Crystal; Symmetry; System; Functional; Work function [eV]
tetragonal NiCu2ZnGa; I4mm; (110)-oriented surface, NSP calculation; DFT (r2SCAN); 4.83
Sc3Co2Pd; P4/mmm; (110) surface, 8.9 Å film; DFT (r2SCAN); 3.96